First-principles data

| Formula | Symmetry | Method | Remark | Net moment per formula unit [μB] |
|---|---|---|---|---|
| hexagonal KY2Ga6 | P6/mmm | DFT (PBE) | - | 0.00 |
| cubic Ta3Au2N | P4132 | r2SCAN meta-GGA | - | 0.00 |
| orthorhombic MnAu2 | Immm | OFR2 | another spin order may be lower | 4.04 |
| MnNi2Bi | P4/mmm | r2SCAN meta-GGA | - | 0.00 |
| orthorhombic Sc2Te3 | Immm | HSE06+D3 | - | 0.00 |
| tetragonal SrCaCu2O4 | P4/mmm | r2SCAN meta-GGA | - | 0.00 |
| orthorhombic AuCrGeS3 | Cmcm | r2SCAN meta-GGA | - | 0.00 |
| Hf4CN3 | R-3m | r2SCAN meta-GGA | - | 0.00 |
| triclinic HgCr(BF4)2 | P-1 | r2SCAN+rVV10 | - | 0.00 |
| monoclinic Cs2GaNpBr6 | C2/m | r2SCAN+rVV10 | - | 4.0 |
| tetragonal Sr4Fe3WO12 | P4/mmm | r2SCAN+U | - | 4.0 |
| monoclinic AgPb2InS4 | P2/m | r2SCAN meta-GGA | - | 0.00 |
| kesterite Cu2ZnSiSe4 | - | DFT (PBEsol) | - | 0.00 |
| Sr4In | Pbcm | r2SCAN meta-GGA | the magnetic order is undecided | 0.98 |
| CaMgCo3O8 | Cm | DFT (PBEsol) | another spin order may be lower | 3.00 |
| rock-salt ZrN | Fm-3m | DFT (PBE) | - | 0.00 |
| Pr2Ir3Al9 | Cmcm | r2SCAN meta-GGA | 4f moments left out | 0.00 |
| monoclinic AuRuF7 | P21/c | r2SCAN+rVV10 | - | 0.00 |
| tetragonal NbMn2Ga5 | P4/mmm | r2SCAN meta-GGA | - | 6.17 |
| Y5CuTe4 | C2/m | r2SCAN+rVV10 | - | 0.00 |
| rhombohedral Y3Th2 | R-3m | optB86b-vdW | - | 0.00 |
| Cs2ZrBi2 | Ibam | r2SCAN meta-GGA | - | 0.00 |
| wurtzite-kesterite Cu2ZnSiS4 | - | r2SCAN meta-GGA | - | 0.00 |
| monoclinic SrAlBO4 | P21/c | r2SCAN meta-GGA | - | 0.00 |